Computed values

Zn<sub>2</sub>Mg<sub>4</sub>Y (P4<sub>2</sub>/mnm); r²SCAN; color coordinate L* 87; color coordinate a* 0.00; CIE b* 7; CIELAB chroma C* 7
ZnCu<sub>2</sub>Zr (Fm-3m), dilute Co solute; r²SCAN (remark: it replaces Cu); enthalpy of solution at saturation 0.24 eV; volume change ΔV -0.3 Å³ per solute atom; solute magnetic moment 1.7 μ_B
NiMgAs<sub>2</sub>O<sub>7</sub> (P2<sub>1</sub>/c); r2SCAN+U; number of 2p electrons per oxygen atom in filled states 5.1; occupied O 2p band centre relative to the VBM -2.75 eV
Nb<sub>7</sub>B<sub>2</sub> (Pmmn); r²SCAN; D<sub>calc</sub> 8.23 g/cm3; energy relative to the most stable decomposition products 25 meV per atom; cohesive energy 6.75 eV/atom; DOS(E<sub>F</sub>) 0.87 per eV per atom
Th<sub>6</sub>Sb<sub>3</sub>AsP<sub>2</sub> (C2/m); r2SCAN+rVV10; resistivity–mean free path product along the worst axis 97.3 ×10⁻¹⁶ Ω m²
LaZn4 on ZnO(10-10); r²SCAN; interface energy E<sub>int</sub> -0.79 J/m2
YLuN<sub>2</sub> (R-3m); r2SCAN+SOC; energy separation of the spin-split valence bands 0.00 meV; valence-band spin-splitting coefficient α 0.00 eV Å; spin-splitting energy ΔE (CB) 0.00 meV; spin-splitting coefficient α<sub>CB</sub> 0.00 eV Å
PtCo<sub>2</sub>Mo (I-4m2); r²SCAN; magnetic moment on the molybdenum atom -0.09 μ_B